DFT results

Calculations on the calcium tantalum oxide CaTaO2 [C2/m] with PBEsol yield a mean distance from the Ta site to its 6 nearest neighbours of 2.268 Å.